Calculated properties

* Cd₂Zn₂Se₃Te (R3m): WC (remark: doubtful: it includes the strain energy of another functional's geometry) formation energy -0.52 eV per atom
* Li₂Nd₂Si₃ (Cmcm): r2SCAN meta-GGA DOS at the Fermi level 0.14 per eV per atom